[DFT-PBE] K4O3 (space group No. 127): crystal density = 2.28 g/cm^3, energy relative to competing phases = 22 meV atom⁻¹, cohesive energy per atom = 2.85 eV/atom
[DFT-PBE] monoclinic V6C5 (space group No. 12): crystal density = 5.65 g/cm^3, energy relative to competing phases = -23 meV atom⁻¹, cohesive energy per atom = 7.08 eV/atom, DOS at the Fermi level = 0.57 per eV per atom
[r2SCAN+rVV10] ZrLuSb (space group No. 139): crystal density = 8.93 g/cm^3, energy relative to competing phases = 11 meV atom⁻¹, cohesive energy per atom = 5.32 eV/atom, DOS at the Fermi level = 0.89 per eV per atom
[DFT-r2SCAN] Th6PdGe2 (space group I4/mcm): crystal density = 11.08 g/cm^3, energy relative to competing phases = 50 meV atom⁻¹, cohesive energy per atom = 5.82 eV/atom, DOS at the Fermi level = 1.19 per eV per atom
[r2SCAN+rVV10] α-quartz GeO2 (space group P3221): crystal density = 4.39 g/cm^3, cohesive energy per atom = 5.05 eV/atom [experimental value: density 4.228 g/cm³ (hexagonal, α-quartz type), cohesive energy 4.9094 eV per atom (hexagonal, 0 K)]
[r2SCAN+rVV10] S2O5 (space group No. 2): crystal density = 2.49 g/cm^3, energy relative to competing phases = 48 meV atom⁻¹, cohesive energy per atom = 3.99 eV/atom
[r2SCAN+rVV10] AgBaTeF (space group No. 129): crystal density = 6.65 g/cm^3, energy relative to competing phases = -57 meV atom⁻¹, cohesive energy per atom = 4.41 eV/atom
[DFT-r2SCAN] Fe15Mn2Y2 (space group No. 166): crystal density = 7.03 g/cm^3, energy relative to competing phases = 50 meV atom⁻¹, cohesive energy per atom = 4.42 eV/atom, DOS at the Fermi level = 0.72 per eV per atom
[DFT-r2SCAN] AlGaMn (space group No. 129): crystal density = 5.77 g/cm^3, cohesive energy per atom = 3.34 eV/atom, DOS at the Fermi level = 0.324 per eV per atom
[DFT-r2SCAN] Sc3CS2 (space group No. 166): crystal density = 3.59 g/cm^3, energy relative to competing phases = 54 meV atom⁻¹, DOS at the Fermi level = 0.39 per eV per atom
[DFT-PBEsol] Ba5Zn3Al2Bi (space group P-6m2): crystal density = 5.64 g/cm^3, DOS at the Fermi level = 0.54 per eV per atom
[DFT-r2SCAN] Ga2Gd (space group No. 191): crystal density = 7.72 g/cm^3, cohesive energy per atom = 3.98 eV/atom, DOS at the Fermi level = 0.36 per eV per atom